Q: What does r2SCAN give for AlCr2C [R-3m, no. 166]?
A: The net magnetic moment is 0.00 μB/atom.

Q: What does r²SCAN + SOC give for holes in Ag2HgGeSe3S [Cm] (remark: The undoped crystal's own electrons and holes change the coefficient by 10 μV/K or more up to 10¹⁹ per cm³ at 600 K and up to 10²⁰ at 900 K, and the second set's often at heavier doping and lower temperature too. Those values, of which some even have their sign reversed, hang on the gap, and on giving electrons and holes the same relaxation time. r2SCAN usually makes a gap too narrow. HSE06 gives these bands a gap of 0.82 eV)?
A: The Seebeck coefficient at 300 K (doping 1e+18 per cm³) is 476 μV/K, the Seebeck coefficient at 300 K (doping 1e+19 per cm³) is 288 μV/K, the Seebeck coefficient at 300 K (doping 1e+20 per cm³) is 148 μV/K and the Seebeck coefficient at 300 K (doping 1e+21 per cm³) is 73 μV/K.

Q: What does HSE06 give for the V_{Sr} defect in Sr3BaO4 [Cmmm, no. 65] (site 4f at 0.25 0.25 0.5) (remark: further charges may be stable)?
A: The transition level above valence band (0/-1) is 0.49 eV, the transition level below conduction band (0/-1) is 3.68 eV, the transition level above valence band (-1/-2) is 0.63 eV and the transition level below conduction band (-1/-2) is 3.54 eV.

Q: What does r²SCAN + SOC give for RuCoCr [P21/m, no. 11]?
A: The orbital moments (spins along b, Cr) is -0.013 μB and the orbital moments (spins along b, Co) is 0.077 μB.

Q: What does r²SCAN + SOC give for HgMgSe2 [Pmn21, no. 31] (remark: The undoped crystal's own electrons and holes change the coefficient by 10 μV/K or more up to 10¹⁸ per cm³ at 900 K, and the second set's often at heavier doping and lower temperature too. Those values hang on the gap, and on giving electrons and holes the same relaxation time. r2SCAN usually makes a gap too narrow. HSE06 gives these bands a gap of 1.31 eV)?
A: The undoped Seebeck coefficient with scattering by density of states (600 K) is -718 μV/K and the undoped Seebeck coefficient with scattering by density of states (900 K) is -476 μV/K.

Task: estimate the r²SCAN+rVV10 result for PtN2S2 [C2/m, no. 12].
Answer: electron mass within layers 0.52 m_e, electron density of states mass 3.8 m_e, effective density of conduction states at 300 K 1.9e+20 per cm³, distance to the next conduction band 0.58 eV, hole mass 2.0 m_e and hole mass within layers 1.4 m_e

Q: What does r²SCAN with HSE06 band edges give for largely disordered MgPt on amorphous Al2O3 with 4.5 O/nm² between them (remark: a learned potential made the glass; doubtful)?
A: The hole barrier is 4.001 eV.

Q: What does r2SCAN give for Al4Au2LaGe [P4/nmm, no. 129]?
A: The nearest neighbours (Au–Ge) is 2.55 Å, the nearest neighbours (Au–Al) is 2.56 Å and the nearest neighbours (La–Ge) is 3.31 Å.